First-principles data

Formula & Space group & Case & Functional & Remark & Result \\
\hline
AlSr3As3 & Cmce & Li(Sr) center, site (0, 0.17, 0.15), multiplicity 8, Wyckoff letter f & r2SCAN+rVV10 with HSE06 band edges & further charges may be stable & transition level above valence band (0/-1) 0.29 eV; transition level below conduction band (0/-1) 1.29 eV \\
β-Ga2O3 & C2/m & Be(Ga)-Mg(Ga) & r2SCAN meta-GGA & the host may rearrange around Be_Ga–Mg_Ga(+1) & transition level above valence band (+1/0) -0.11 eV \\